Computed values

Within PBE+D3(BJ), hexagonal GaTe is found to have a unit cell volume of 239.5 Å³ and a number of atoms in the cell of 8. Within GGA-PBEsol, TiAl2 (space group P-3m1) is found to have a unit cell volume (Z = 1) of 48.87 Å³. CuFe2MnTe4 (space group P-42m, No. 111) was studied in GGA-PBEsol (remark: not the ground state), where its unit cell volume equals 175.4 Å³ and its number of formula units Z equals 1. Within r²SCAN, Cu2GeSeTe2 (space group Imm2, No. 44) is found to have a unit cell volume (Z = 2) of 300.2 Å³. Within GGA-PBEsol, Lu2ScAlO6 (space group R3) is found to have a unit cell volume (hexagonal axes, Z = 3) of 348.5 Å³ and a volume per atom of 11.62 Å³. InSSb (space group C2/m, No. 12) was studied in rVV10, where its unit cell volume (Z = 4) equals 362.9 Å³ and its volume per atom equals 30.24 Å³. Within GGA-PBE, CoMo3 (space group P4/mmm, No. 123) is found to have a unit cell volume of 58.52 Å³ and a number of formula units Z of 1. O4TiZr (space group P-4m2, No. 115) was studied in MACE-MPA-0 (machine-learned potential), where its unit cell volume equals 66.38 Å³ and its number of atoms in the cell equals 6.